Computed values

[DFT-r2SCAN] Al₆ScY [P6̄m2, hexagonal]: distance to the convex hull = 47 meV/atom, atomisation energy per atom = 4.14 eV per atom, density of states at the Fermi level = 0.39 per eV per atom, bare linear specific-heat coefficient γb = 7.36 mJ/(mol K²), density = 3.33 g/cc
[DFT-r2SCAN] BFe₄Lu [P6/mmm, hexagonal]: distance to the convex hull = 34 meV/atom, atomisation energy per atom = 5.05 eV per atom, density of states at the Fermi level = 0.36 per eV per atom, bare linear specific-heat coefficient γb = 5.10 mJ/(mol K²), density = 8.89 g/cc
[DFT-r2SCAN] TiMnGe [P-62m]: distance to the convex hull = 0.0 meV/atom, atomisation energy per atom = 4.51 eV per atom, density of states at the Fermi level = 0.36 per eV per atom, bare linear specific-heat coefficient γb = 2.52 mJ/(mol K²), density = 6.37 g/cc
[DFT-r2SCAN] MnSn₄Zn [I4/mcm, tetragonal]: distance to the convex hull = 138 meV/atom, atomisation energy per atom = 2.86 eV per atom, density of states at the Fermi level = 0.48 per eV per atom, bare linear specific-heat coefficient γb = 6.84 mJ/(mol K²), density = 7.38 g/cc, formation energy with SOC = 0.104 eV per atom
[DFT-r2SCAN] Ti4Ir3 [P-1]: distance to the convex hull = 22 meV/atom, atomisation energy per atom = 6.59 eV per atom, density of states at the Fermi level = 0.54 per eV per atom, bare linear specific-heat coefficient γb = 8.89 mJ/(mol K²), density = 12.2 g/cc, formation energy with SOC = -0.856 eV per atom
[DFT-r2SCAN] SrCuAg [I-4m2]: distance to the convex hull = 64 meV/atom, atomisation energy per atom = 2.99 eV per atom, density of states at the Fermi level = 0.40 per eV per atom, bare linear specific-heat coefficient γb = 2.82 mJ/(mol K²), density = 5.81 g/cc
[DFT-r2SCAN] Al₄Ga₃Zn₄ [Amm2, orthorhombic]: distance to the convex hull = 100 meV/atom, atomisation energy per atom = 2.52 eV per atom, density of states at the Fermi level = 0.32 per eV per atom, bare linear specific-heat coefficient γb = 8.2 mJ/(mol K²), density = 5.29 g/cc
[DFT-r2SCAN] AgTiV [I4/mmm, tetragonal]: distance to the convex hull = 111 meV/atom, atomisation energy per atom = 4.00 eV per atom, density of states at the Fermi level = 0.83 per eV per atom, bare linear specific-heat coefficient γb = 5.85 mJ/(mol K²), density = 6.84 g/cc
[DFT-r2SCAN] Mg8RuPt2 [Immm]: distance to the convex hull = 58 meV/atom, atomisation energy per atom = 3.27 eV per atom, density of states at the Fermi level = 0.41 per eV per atom, bare linear specific-heat coefficient γb = 10.6 mJ/(mol K²), density = 5.81 g/cc, formation energy with SOC = -0.410 eV per atom
[r2SCAN+rVV10] AgNbTe₂ [Cm, monoclinic]: distance to the convex hull = 93 meV/atom, atomisation energy per atom = 4.05 eV per atom, density of states at the Fermi level = 0.23 per eV per atom, bare linear specific-heat coefficient γb = 2.12 mJ/(mol K²), density = 7.72 g/cc, formation energy with SOC = -0.310 eV per atom
[DFT-r2SCAN] ZrTiNi2 [R-3m]: distance to the convex hull = 57 meV/atom, atomisation energy per atom = 5.29 eV per atom, density of states at the Fermi level = 0.59 per eV per atom, bare linear specific-heat coefficient γb = 5.52 mJ/(mol K²), density = 6.94 g/cc
[DFT-r2SCAN] CoNi₅Zn₆ [Cmmm, orthorhombic]: distance to the convex hull = 26 meV/atom, atomisation energy per atom = 3.27 eV per atom, density of states at the Fermi level = 0.30 per eV per atom, bare linear specific-heat coefficient γb = 8.5 mJ/(mol K²), density = 8.88 g/cc
[DFT-r2SCAN] AgCa₂Ga [Amm2, orthorhombic]: distance to the convex hull = 46 meV/atom, atomisation energy per atom = 2.84 eV per atom, density of states at the Fermi level = 0.83 per eV per atom, bare linear specific-heat coefficient γb = 7.80 mJ/(mol K²), density = 4.06 g/cc
[DFT-r2SCAN] AsHf₈Sb₂ [C2/m, monoclinic]: distance to the convex hull = 79 meV/atom, atomisation energy per atom = 5.84 eV per atom, density of states at the Fermi level = 0.63 per eV per atom, bare linear specific-heat coefficient γb = 16.3 mJ/(mol K²), density = 12.02 g/cc, formation energy with SOC = -0.487 eV per atom
[DFT-r2SCAN] Ca₇N₂Si₃ [P2/m, monoclinic]: distance to the convex hull = 80 meV/atom, atomisation energy per atom = 3.91 eV per atom, density of states at the Fermi level = 0.18 per eV per atom, bare linear specific-heat coefficient γb = 5.0 mJ/(mol K²), density = 2.46 g/cc
[DFT-r2SCAN] FeMoP [Pnma, orthorhombic]: distance to the convex hull = 16 meV/atom, atomisation energy per atom = 5.02 eV per atom, density of states at the Fermi level = 0.37 per eV per atom, bare linear specific-heat coefficient γb = 2.61 mJ/(mol K²), density = 8.48 g/cc
[DFT-r2SCAN] BFeNb [Pnma, orthorhombic]: distance to the convex hull = 55 meV/atom, atomisation energy per atom = 6.28 eV per atom, density of states at the Fermi level = 0.27 per eV per atom, bare linear specific-heat coefficient γb = 1.92 mJ/(mol K²), density = 7.84 g/cc
[DFT-r2SCAN] AlCoTa [P6̄2m, hexagonal]: distance to the convex hull = 109 meV/atom, atomisation energy per atom = 5.77 eV per atom, density of states at the Fermi level = 0.13 per eV per atom, bare linear specific-heat coefficient γb = 0.90 mJ/(mol K²), density = 10.44 g/cc, formation energy with SOC = -0.347 eV per atom
[DFT-r2SCAN] EuHNiP [P4/nmm, tetragonal]: distance to the convex hull = 0.0 meV/atom, atomisation energy per atom = 4.05 eV per atom, density of states at the Fermi level = 0.71 per eV per atom, bare linear specific-heat coefficient γb = 6.68 mJ/(mol K²), density = 6.82 g/cc
[DFT-r2SCAN] Ag₄AlLa [Cmmm, orthorhombic]: distance to the convex hull = 7 meV/atom, atomisation energy per atom = 3.44 eV per atom, density of states at the Fermi level = 0.44 per eV per atom, bare linear specific-heat coefficient γb = 6.18 mJ/(mol K²), density = 8.01 g/cc
[DFT-r2SCAN] Am₆O₁₂V [R3̄, rhombohedral]: distance to the convex hull = 22 meV/atom, atomisation energy per atom = 5.89 eV per atom, density of states at the Fermi level = 0.49 per eV per atom, bare linear specific-heat coefficient γb = 21.8 mJ/(mol K²), density = 10.56 g/cc, formation energy with SOC = -3.197 eV per atom
[DFT-r2SCAN] AsPt₆SiSr₂ [R3̄m, rhombohedral]: distance to the convex hull = 84 meV/atom, atomisation energy per atom = 5.33 eV per atom, density of states at the Fermi level = 0.34 per eV per atom, bare linear specific-heat coefficient γb = 8.1 mJ/(mol K²), density = 11.73 g/cc, formation energy with SOC = -0.762 eV per atom
[DFT-r2SCAN] AsCuSc₂ [P2₁/m, monoclinic]: distance to the convex hull = 90 meV/atom, atomisation energy per atom = 4.55 eV per atom, density of states at the Fermi level = 0.76 per eV per atom, bare linear specific-heat coefficient γb = 7.16 mJ/(mol K²), density = 5.18 g/cc
[DFT-r2SCAN] Fe₂SbY₆ [Immm, orthorhombic]: distance to the convex hull = 100 meV/atom, atomisation energy per atom = 4.30 eV per atom, density of states at the Fermi level = 0.62 per eV per atom, bare linear specific-heat coefficient γb = 13.14 mJ/(mol K²), density = 5.34 g/cc, formation energy with SOC = -0.238 eV per atom
[DFT-r2SCAN] Pd₉Sb₂V [P4/mmm, tetragonal]: distance to the convex hull = 44 meV/atom, atomisation energy per atom = 4.22 eV per atom, density of states at the Fermi level = 0.63 per eV per atom, bare linear specific-heat coefficient γb = 17.9 mJ/(mol K²), density = 11.04 g/cc, formation energy with SOC = -0.328 eV per atom
[DFT-r2SCAN] Ga₄Y₃Zn₇ [C2/m, monoclinic]: distance to the convex hull = 18 meV/atom, atomisation energy per atom = 2.92 eV per atom, density of states at the Fermi level = 0.25 per eV per atom, bare linear specific-heat coefficient γb = 8.4 mJ/(mol K²), density = 6.72 g/cc
[r2SCAN+U] TiTa2O6 [C2/m]: distance to the convex hull = 32 meV/atom, density of states at the Fermi level = 0.25 per eV per atom, bare linear specific-heat coefficient γb = 5.22 mJ/(mol K²), density = 8.00 g/cc, formation energy with SOC = -3.121 eV per atom
[DFT-r2SCAN] As₂CaLaPd₅ [P4/mmm, tetragonal]: distance to the convex hull = 64 meV/atom, atomisation energy per atom = 4.42 eV per atom, density of states at the Fermi level = 0.22 per eV per atom, bare linear specific-heat coefficient γb = 4.77 mJ/(mol K²), density = 8.59 g/cc
[DFT-r2SCAN] Fe₃Ni [R3̄m, rhombohedral]: distance to the convex hull = 20 meV/atom, atomisation energy per atom = 4.71 eV per atom, density of states at the Fermi level = 0.52 per eV per atom, bare linear specific-heat coefficient γb = 4.92 mJ/(mol K²), density = 8.16 g/cc
[DFT-r2SCAN] AgBaCuGe₂ [I4̄m2, tetragonal]: distance to the convex hull = 64 meV/atom, atomisation energy per atom = 3.63 eV per atom, density of states at the Fermi level = 0.36 per eV per atom, bare linear specific-heat coefficient γb = 4.25 mJ/(mol K²), density = 7.00 g/cc
[DFT-r2SCAN] Sc₂Zn₉Zr [R3̄m, rhombohedral]: distance to the convex hull = 34 meV/atom, atomisation energy per atom = 2.56 eV per atom, density of states at the Fermi level = 0.53 per eV per atom, bare linear specific-heat coefficient γb = 15.0 mJ/(mol K²), density = 6.68 g/cc
[DFT-r2SCAN] Na4NiCr3Se8 [R-3m]: distance to the convex hull = 21 meV/atom, atomisation energy per atom = 3.46 eV per atom, density of states at the Fermi level = 0.13 per eV per atom, bare linear specific-heat coefficient γb = 4.8 mJ/(mol K²), density = 4.76 g/cc